{"formula": "YScB₄", "sg": "P6/mmm", "xc": "DFT-r2SCAN", "unit cell volume (6 atoms) [Å³]": 66.36}
{"formula": "ordered Hf₀.₅Ti₀.₅NiGe₂", "sg": "P4mm", "xc": "PET-OMat-S (machine-learned potential)", "unit cell volume (8 atoms) [Å³]": 122.9}
{"formula": "UTaB₄", "sg": "P6/mmm", "xc": "DFT-r2SCAN", "unit cell volume [Å³]": 60.60, "number of formula units Z": 1}
{"formula": "Y₄SeO₃F₄", "sg": "I4mm", "xc": "DFT-PBEsol", "unit cell volume (Z = 2) [Å³]": 317.3, "volume per atom [Å³]": 13.22}
{"formula": "ordered Ga₀.₅Al₀.₅N", "sg": "Cm", "xc": "SevenNet-0+D3(BJ) (machine-learned potential)", "unit cell volume (16 atoms) [Å³]": 175.2, "volume per atom [Å³]": 10.95}
{"formula": "ordered RbBaAs₀.₅Sb₀.₅", "sg": "P4mm", "xc": "PET-OMat-S (machine-learned potential)", "unit cell volume (6 atoms) [Å³]": 293.4}
{"formula": "Mn₃FeB₄", "sg": "Pm", "xc": "r2SCAN+rVV10", "unit cell volume [Å³]": 65.69, "number of formula units Z": 1}
{"formula": "Li2NpMoO6", "sg": "R3", "xc": "DFT-r2SCAN", "unit cell volume (hexagonal axes, 30 atoms) [Å³]": 341.7}
{"formula": "Y6NbO12", "sg": "R-3", "xc": "DFT-PBEsol", "unit cell volume (hexagonal axes) [Å³]": 756.9, "number of formula units Z": 3, "volume per atom [Å³]": 13.28}
{"formula": "NaSr3Mg4Rh2", "sg": "Pm", "xc": "DFT-r2SCAN", "unit cell volume [Å³]": 295.5, "number of formula units Z": 1}
{"formula": "ordered Hf₀.₅Zr₀.₅Mo", "sg": "P4/mmm", "xc": "DFT-PBEsol", "unit cell volume [Å³]": 71.18, "number of atoms in the cell": 4}
{"formula": "TaCl₃", "sg": "C2/m", "xc": "HSEsol", "unit cell volume (16 atoms) [Å³]": 394.7, "volume per atom [Å³]": 24.67}
{"formula": "C12H10Cl2HgN2O4", "sg": "P-1", "xc": "r2SCAN+D3(BJ)", "unit cell volume (31 atoms) [Å³]": 340.9, "volume per atom [Å³]": 11.00}
{"formula": "LaTiTaO₆", "sg": "P312", "xc": "r2SCANh", "unit cell volume (9 atoms) [Å³]": 121.1}
{"formula": "Cu₂₉Se₁₆", "sg": "Pm", "xc": "DFT-r2SCAN", "unit cell volume [Å³]": 766.4, "number of formula units Z": 1, "volume per atom [Å³]": 17.03}
{"formula": "rock-salt CdS", "sg": "Fm3̄m", "xc": "r2SCAN+D4", "unit cell volume [Å³]": 161.0, "number of atoms in the cell": 8}
{"formula": "B₄PAsSb₂", "sg": "P3m1", "xc": "DFT-PBEsol", "unit cell volume (Z = 1) [Å³]": 121.7}
{"formula": "RhSeI", "sg": "P63mc", "xc": "vdW-DF3-opt2", "unit cell volume (6 atoms) [Å³]": 145.1}
{"formula": "SrS₂O₆", "sg": "R3", "xc": "DFT (LDA)", "unit cell volume (hexagonal axes, Z = 3) [Å³]": 483.3}
{"formula": "ordered Mg₀.₅Cd₀.₂₅Zn₀.₂₅O", "sg": "Cm", "xc": "DFT-r2SCAN", "unit cell volume (16 atoms) [Å³]": 205.6}
{"formula": "RbCu₂VS₄", "sg": "Ama2", "xc": "DFT-r2SCAN", "unit cell volume (Z = 4) [Å³]": 734.4}
{"formula": "K₄SnO₄", "sg": "P1̄", "xc": "DFT-r2SCAN", "unit cell volume [Å³]": 360.4, "number of atoms in the cell": 18}
{"formula": "ZrWSe2Te2", "sg": "P3m1", "xc": "DFT (LDA)", "unit cell volume [Å³]": 139.2, "number of atoms in the cell": 6}
{"formula": "CaB₂GeO₆", "sg": "R3̄", "xc": "DFT-PBEsol", "unit cell volume (hexagonal axes) [Å³]": 300.0, "number of atoms in the cell": 30}